Simulation summary

Rb3Nb2AsSe11 (space group #9) by r²SCAN+rVV10 -> field gradient Vzz (As) -17.2 ×10²¹ V/m², field gradient's asymmetry (As) 0.57, quadrupole coupling size (As) 129 MHz, highest NQR line (As) 68.1 MHz
AlGeTe (space group R-3m) by r²SCAN+rVV10 and r²SCAN -> mean longitudinal polar phonon 35 meV